DFT results

We ran r2SCAN+rVV10 on SrZn2Bi2 (Fmmm) and found that its field gradient Vzz (Sr) is -0.55 ×10²¹ V/m², its field gradient's asymmetry (Sr) is 0.65, its quadrupole coupling size (Sr) is 4.05 MHz, its highest NQR line (Sr) is 0.651 MHz, its field gradient Vzz (Zn) is -5.72 ×10²¹ V/m² and its field gradient's asymmetry (Zn) is 0.00.
We ran r2SCAN on LaRh2Ga (Pmmn) and found that its field gradient Vzz (Ga) is -4.54 ×10²¹ V/m², its field gradient's asymmetry (Ga) is 0.84, its quadrupole coupling size (Ga) is 18.8 MHz and its highest NQR line (Ga) is 10.4 MHz.
When CuAl2Br8 (C2/m) is calculated with r2SCAN+U+rVV10, the field gradient Vzz (Cu) is -12.5 ×10²¹ V/m², the field gradient's asymmetry (Cu) is 0.03, the quadrupole coupling size (Cu) is 66.5 MHz, the highest NQR line (Cu) is 33.3 MHz, the field gradient Vzz (Al) is 1.92 ×10²¹ V/m² and the field gradient's asymmetry (Al) is 0.66.
We ran r2SCAN on NaS3 (sodium hexasulfide) (P21/c) and found that its field gradient Vzz (Na) is -0.41 ×10²¹ V/m², its field gradient's asymmetry (Na) is 0.44, its quadrupole coupling size (Na) is 1.02 MHz and its highest NQR line (Na) is 0.527 MHz.
When CaSeO4·2H2O (C2/c) is calculated with r2SCAN+rVV10, the field gradient Vzz (Ca) is 2.27 ×10²¹ V/m², the field gradient's asymmetry (Ca) is 0.38, the quadrupole coupling size (Ca) is 2.24 MHz, the highest NQR line (Ca) is 0.472 MHz, the field gradient Vzz (Se) is 0.53 ×10²¹ V/m² and the field gradient's asymmetry (Se) is 0.09.
When Sr3Ga3SbSi2O14 (P321) is calculated with r2SCAN, the field gradient Vzz (Si) is -2.53 ×10²¹ V/m² and the field gradient's asymmetry (Si) is 0.00.
When La3Mg (I4/mmm) is calculated with r2SCAN, the field gradient Vzz (Mg) is 0.08 ×10²¹ V/m², the field gradient's asymmetry (Mg) is 0.00, the quadrupole coupling size (Mg) is 0.402 MHz and the highest NQR line (Mg) is 0.121 MHz.
When Ti3VCo2 (P4/mmm) is calculated with r2SCAN, the field gradient Vzz (V) is 3.39 ×10²¹ V/m², the field gradient's asymmetry (V) is 0.00, the quadrupole coupling size (V) is 4.26 MHz, the highest NQR line (V) is 0.914 MHz, the field gradient Vzz (Co) is -1.86 ×10²¹ V/m² and the field gradient's asymmetry (Co) is 0.00.